DFT results

Crystal & Space group & Case & measured & Method & Remark & Result \\
\hline
F$_2$H$_4$NO$_2$P & Pnma & - & - & r2SCAN+rVV10 & - & mean Bader basin volume (N) 15.0 Å³; mean Bader basin volume (H) 2.5 Å³; mean Bader basin volume (P) 2.9 Å³; mean Bader basin volume (O) 18.1 Å³; mean Bader basin volume (F) 15.8 Å³ \\
MgZnO2 & Pmmn & +2% biaxial strain in the (100) plane & - & r²SCAN & - & lattice constant a 2.967 Å; lattice constant b 4.316 Å; lattice constant c 6.108 Å; density 5.166 g/cm³; mean distance to the nearest neighbour 2.116 Å; shortest distance from Mg to its first shell of neighbours 2.104 Å \\
Br$_6$Cs$_2$Cu$_2$Pb & C2/m & - & - & r²SCAN & - & r2SCAN gap without the coupling 1.73 eV \\
Ca$_2$Ge$_3$Pd (10-11) & P6/mmm & - & - & r²SCAN & - & surface energy 1.0 J/m² \\
BeCd$_3$S$_2$Te$_2$ & Pm & - & - & HSE06 & - & calculated smallest direct gap 1.275 eV; hole mass (harmonic mean over directions) 0.315 m_e \\
Ca$_2$GaOSc & P4/mmm & - & - & r²SCAN & - & calculated band gap 0.0 eV \\
FeGe$_4$Ni & I4/mcm & - & - & r²SCAN & - & field gradient Vzz (Fe) 2.15 ×10²¹ V/m²; field gradient's asymmetry (Fe) 0.00; field gradient Vzz (Ni) -2.39 ×10²¹ V/m²; field gradient's asymmetry (Ni) 0.00; quadrupole coupling size (Ni) 9.36 MHz; highest NQR line (Ni) 4.68 MHz \\
AgOF & P-1 & - & - & r²SCAN & - & distance to the next valence band of its spin 0.01 eV \\
PtSSn & Pca2$_1$ & - & PtSSn (orthorhombic): density 10.06 g/cm³ (X-ray density) & r²SCAN & - & density 9.82 g/cm³; energy above competing phases -100 meV/atom; cohesive energy 4.63 eV/atom \\
CsCl-type AgLa & Pm-3m & - & - & r²SCAN & - & absorption of a small sphere in water (400 to 700 nm) 27 μm²/μm³; absorption of a small sphere in water (700 to 1350 nm) 7.7 μm²/μm³ \\
Ia-3d Y3Al5O12(100) on R-3m KNdS2(10-14) & - & - & - & r2SCAN+rVV10 with HSE06 band edges & 4f levels left out & valence offset (film less substrate) -2.57 eV; conduction offset (film less substrate) 0.60 eV \\
GeNi$_2$Zr & Cmcm & - & - & r²SCAN & - & reflectance (450 nm) 50 %; reflectance (550 nm) 54 %; reflectance (633 nm) 56 %; reflectance (650 nm) 57 % \\
Al$_4$O$_7$Sn & Pmn2$_1$ & - & - & r²SCAN & - & elastic constant (C44) 23.0 GPa; elastic constant (C55) 30.1 GPa; elastic constant (C66) 46.5 GPa \\
Al$_4$As$_6$BGa & Cm & - & - & r2SCAN+D3(BJ) & doubtful & mean electronic relative permittivity 9.423; long-wavelength refractive index (mean over directions) 3.070 \\
CoIr$_2$Ta & P4/mmm & - & - & r²SCAN & - & nearest neighbours (Co–Ir) 2.69 Å; nearest neighbours (Ta–Ir) 2.69 Å \\
In3AlPAs3 & R3m & -3% uniaxial strain along [1-100] & - & r²SCAN & - & lowest optical phonon at the zone centre (negative if imaginary) 37.39 cm⁻¹ \\